Simulation summary

Compound & Symmetry & Method & Result \\
\hline
Na3CeU2N6 & C2/m & r2SCAN meta-GGA & electron effective mass along an axis tilted 14 degrees from [10$\bar{1}$] 8.3 m0; electron effective mass along an axis tilted 27 degrees from [101] 15 m0; m$_{e}$* along b 18 m0 \\
Co$_{3}$Mn$_{3}$Nb$_{2}$O$_{16}$ & No. 1 & r2SCAN+U & T$_{MFA}$ 68 K; Curie–Weiss temperature 54 K; width of the magnon spectrum 34 meV \\